monoclinic MnTeS (P2/m, monoclinic) | r²SCAN+rVV10 | energy above hull 139 meV/atom | cohesive energy 3.61 eV/atom | states at Fermi level 0.30 per eV per atom | unenhanced Sommerfeld coefficient 2.13 mJ/(mol K²) | density 5.39 g/cm³ | formation energy with spin-orbit coupling -0.597 eV/atom
leningradite (PbCu3V2O8Cl2) | DFT (r2SCAN) | isochoric heat capacity (50 K) 77 J/(mol K) | isochoric heat capacity (100 K) 166 J/(mol K) | isochoric heat capacity (200 K) 266 J/(mol K) | isochoric heat capacity (298 K) 315 J/(mol K) | isochoric heat capacity (600 K) 371 J/(mol K) | isochoric heat capacity (1000 K) 387 J/(mol K)
Cu6Sn5 in which Au and Bi respectively replace 6 of 12 Cu and 3 of 10 Sn atoms | DFT (r2SCAN) | volume change on forming from the elements -4.14 % | heat of formation -0.0513 eV/atom | energy above competing phases 0.060 eV/atom
orthorhombic Mg3Ga2 (Immm, orthorhombic) | DFT (r2SCAN) | energy above hull 35 meV/atom | cohesive energy 2.29 eV/atom | states at Fermi level 0.29 per eV per atom | unenhanced Sommerfeld coefficient 3.45 mJ/(mol K²) | density 3.52 g/cm³
hexagonal niobium(IV) sulfide (NbS2) (P-6m2, hexagonal), at 4 GPa | PBEsol+DMFT | electronic heat capacity coefficient γ 7.161 mJ/(mol K²); vs measured: NbS2 (phase not stated) at ambient pressure: Sommerfeld coefficient 10.71 mJ/(mol K²)
FeTeS (Pmn21) | DFT (r2SCAN) | vibrational entropy (50 K) 3.6 J/(mol K) | vibrational entropy (100 K) 18.0 J/(mol K) | vibrational entropy (200 K) 50.7 J/(mol K) | vibrational entropy (298 K) 75.9 J/(mol K) | vibrational entropy (600 K) 125.1 J/(mol K) | vibrational entropy (1000 K) 162.6 J/(mol K)
tetragonal TaMoO4 (I41md, tetragonal) | r²SCAN+U | vibrational entropy (50 K) 7.2 J/(mol K) | vibrational entropy (100 K) 28.2 J/(mol K) | vibrational entropy (200 K) 76.2 J/(mol K) | vibrational entropy (298 K) 117.6 J/(mol K) | vibrational entropy (600 K) 207.6 J/(mol K) | vibrational entropy (1000 K) 280.2 J/(mol K)
monoclinic YNi2Sn2 (C2/m, monoclinic) | DFT (r2SCAN) | energy above hull 43 meV/atom | cohesive energy 4.46 eV/atom | states at Fermi level 0.64 per eV per atom | unenhanced Sommerfeld coefficient 7.60 mJ/(mol K²) | density 7.59 g/cm³ | formation energy with spin-orbit coupling -0.473 eV/atom
tetragonal VMn4Ni15 (P4/mmm, tetragonal) | DFT (r2SCAN) | energy above hull 4 meV/atom | cohesive energy 4.57 eV/atom | states at Fermi level 0.48 per eV per atom | unenhanced Sommerfeld coefficient 22.6 mJ/(mol K²) | density 8.60 g/cm³
monoclinic SrYAuTe3 (P21/m, monoclinic) | r²SCAN+rVV10 | isochoric heat capacity (50 K) 83.4 J/(mol K) | isochoric heat capacity (100 K) 124.8 J/(mol K) | isochoric heat capacity (200 K) 142.8 J/(mol K) | isochoric heat capacity (298 K) 146.4 J/(mol K) | isochoric heat capacity (600 K) 148.8 J/(mol K) | isochoric heat capacity (1000 K) 149.4 J/(mol K)
rhombohedral Zn2AlCr3S8 (R-3m, rhombohedral) | DFT (r2SCAN) | vibrational entropy (50 K) 17 J/(mol K) | vibrational entropy (100 K) 77 J/(mol K) | vibrational entropy (200 K) 220 J/(mol K) | vibrational entropy (298 K) 333 J/(mol K) | vibrational entropy (600 K) 560 J/(mol K) | vibrational entropy (1000 K) 735 J/(mol K)
monoclinic barium tetrafluoroborate (Ba(BF4)2) (C2/m, monoclinic) | DFT (r2SCAN) | isochoric heat capacity (50 K) 63 J/(mol K) | isochoric heat capacity (100 K) 109 J/(mol K) | isochoric heat capacity (200 K) 158 J/(mol K) | isochoric heat capacity (298 K) 191 J/(mol K) | isochoric heat capacity (600 K) 241 J/(mol K) | isochoric heat capacity (1000 K) 261 J/(mol K)
hexagonal TiPdIn (P63/mmc, hexagonal) | DFT (r2SCAN) | energy above hull 10 meV/atom | cohesive energy 4.23 eV/atom | states at Fermi level 0.61 per eV per atom | unenhanced Sommerfeld coefficient 4.29 mJ/(mol K²) | density 8.57 g/cm³
orthorhombic Sr2MgPt2Al (Ibam, orthorhombic) | DFT (r2SCAN) | energy above hull 1 meV/atom | cohesive energy 4.25 eV/atom | states at Fermi level 0.50 per eV per atom | unenhanced Sommerfeld coefficient 7.08 mJ/(mol K²) | density 7.10 g/cm³ | formation energy with spin-orbit coupling -0.848 eV/atom
trigonal InGaWO6 (P-31c, trigonal) | DFT (r2SCAN) | isochoric heat capacity (50 K) 25.2 J/(mol K) | isochoric heat capacity (100 K) 66.6 J/(mol K) | isochoric heat capacity (200 K) 130.5 J/(mol K) | isochoric heat capacity (298 K) 167.4 J/(mol K) | isochoric heat capacity (600 K) 207.0 J/(mol K) | isochoric heat capacity (1000 K) 217.8 J/(mol K)
tetragonal TiPtAg (I4mm, tetragonal) | PBEsol+DMFT | electronic heat capacity coefficient γ 4.173 mJ/(mol K²)
tetragonal Ca2MgIn (P4/mmm, tetragonal) | DFT (r2SCAN) | energy above hull 14 meV/atom | cohesive energy 2.43 eV/atom | states at Fermi level 0.46 per eV per atom | unenhanced Sommerfeld coefficient 4.32 mJ/(mol K²) | density 3.13 g/cm³
K2NaInSb2 (Cmce) | r²SCAN+rVV10, quasi-harmonic to first order, at constant pressure, with the electrons' part, if any | heat capacity at constant pressure at 300 K by r2SCAN 149.4 J/(mol K)
tetragonal Ni5GeAs (P4/mmm, tetragonal) | PBEsol+DMFT | electronic heat capacity coefficient γ 13.720 mJ/(mol K²)
breithauptite (nickel monoantimonide) (NiSb) (P63/mmc, hexagonal) | DFT (r2SCAN) | energy above hull 0.0 meV/atom | cohesive energy 3.85 eV/atom | states at Fermi level 0.43 per eV per atom | unenhanced Sommerfeld coefficient 2.02 mJ/(mol K²) | density 8.75 g/cm³ | formation energy with spin-orbit coupling -0.250 eV/atom; vs measured: density 8.639 g/cm³ (breithauptite, X-ray density), formation enthalpy -66 kJ/mol (hexagonal, 298 K)
tetragonal V2FePt5 (P-4m2, tetragonal) | PBEsol+DMFT | electronic heat capacity coefficient γ 60.552 mJ/(mol K²)
Ti2NbTe4 (C2/m), +1.5% biaxial strain in the (001) plane | PBEsol+DMFT | electronic heat capacity coefficient γ 36.855 mJ/(mol K²)
gamma-phosphorus(V) nitride (P3N5) | DFT (r2SCAN) | vibrational entropy (50 K) 1.6 J/(mol K) | vibrational entropy (100 K) 8.0 J/(mol K) | vibrational entropy (200 K) 34.4 J/(mol K) | vibrational entropy (298 K) 66.4 J/(mol K) | vibrational entropy (600 K) 159.2 J/(mol K) | vibrational entropy (1000 K) 248.0 J/(mol K)
tetragonal V2MoPd9 (P4/mmm, tetragonal) | DFT (r2SCAN) | energy above hull 38 meV/atom | cohesive energy 4.50 eV/atom | states at Fermi level 0.66 per eV per atom | unenhanced Sommerfeld coefficient 18.8 mJ/(mol K²) | density 10.81 g/cm³
rhombohedral Sr3Mg2Al7 (R-3m, rhombohedral) | DFT (r2SCAN) | energy above hull 13 meV/atom | cohesive energy 3.06 eV/atom | states at Fermi level 0.40 per eV per atom | unenhanced Sommerfeld coefficient 11.4 mJ/(mol K²) | density 3.00 g/cm³
Ti3Co2Zn3 (P-62m) | DFT (r2SCAN) | energy above hull 65 meV/atom | cohesive energy 3.76 eV/atom | states at Fermi level 0.53 per eV per atom | unenhanced Sommerfeld coefficient 10.08 mJ/(mol K²) | density 6.77 g/cm³
rhombohedral Rb2Pt2Cd (R-3m, rhombohedral) | r²SCAN+rVV10 | energy above hull 74 meV/atom | cohesive energy 3.20 eV/atom | states at Fermi level 0.53 per eV per atom | unenhanced Sommerfeld coefficient 6.25 mJ/(mol K²) | density 5.67 g/cm³ | formation energy with spin-orbit coupling -0.129 eV/atom
orthorhombic Y2Au5Ga3 (Cmc21, orthorhombic) | DFT (r2SCAN) | energy above hull 16 meV/atom | cohesive energy 4.03 eV/atom | states at Fermi level 0.41 per eV per atom | unenhanced Sommerfeld coefficient 9.6 mJ/(mol K²) | density 11.83 g/cm³ | formation energy with spin-orbit coupling -0.666 eV/atom
orthorhombic Ca3Cu2O5 (Immm, orthorhombic) | PBEsol+DMFT | electronic heat capacity coefficient γ 27.87 mJ/(mol K²)
monoclinic CoCr2Se3S (Cm, monoclinic) | DFT (r2SCAN) | vibrational entropy (50 K) 16.1 J/(mol K) | vibrational entropy (100 K) 63.7 J/(mol K) | vibrational entropy (200 K) 151.2 J/(mol K) | vibrational entropy (298 K) 213.5 J/(mol K) | vibrational entropy (600 K) 330.4 J/(mol K) | vibrational entropy (1000 K) 418.6 J/(mol K)
Ba2SrAg (Cmcm) | DFT (r2SCAN) | energy above hull 26 meV/atom | cohesive energy 2.31 eV/atom | states at Fermi level 0.99 per eV per atom | unenhanced Sommerfeld coefficient 9.36 mJ/(mol K²) | density 4.08 g/cm³
orthorhombic CoPtCuAl3 (Pmm2, orthorhombic) | PBEsol+DMFT | electronic heat capacity coefficient γ 82.92 mJ/(mol K²)